Simulation summary

compound  space group  case  method  donor level below the CBM (DD-RSH-CAM) [eV]  DD-RSH-CAM depth of the defect's deepest level from the nearer band edge [eV]
ordered Hg₀.₅Cd₀.₅Te  P-4m2, #115  point defect Cd_Te  the study of a defect in DD-RSH-CAM (with r2SCAN+rVV10's lattice and size correction)  0.65  0.31